Calculated properties

compound	space group	method	result
tetragonal calcium titanate	I4/mcm	r²SCAN	volume of the unit cell (Z = 4) 225.0 Å³
Al2NP	P3m1	GGA-PBE	volume of the unit cell (4 atoms) 60.99 Å³
Al1 F5 Na2	P4/mmm	r2SCAN+rVV10	volume of the unit cell (Z = 1) 103.3 Å³
Si1 V6 W1	Pm-3	r²SCAN	volume of the unit cell 107.7 Å³; number of formula units Z 1; volume per atom 13.47 Å³
C3H3BrO2	Cmc21	HSE06+D3	volume of the unit cell (36 atoms) 441.1 Å³; volume per atom 12.25 Å³
S2 Se1 Te2 Zn5	R3m	Stillinger-Weber (force field)	volume of the unit cell (hexagonal axes) 718.0 Å³; number of formula units Z 3
Cl6 Pa1 Sn1	R-3	r2SCAN+rVV10	volume of the unit cell (hexagonal axes) 710.6 Å³; number of formula units Z 3
Ga1 N1 Zr3	Cmcm	GGA-PBEsol	volume of the unit cell (20 atoms) 334.9 Å³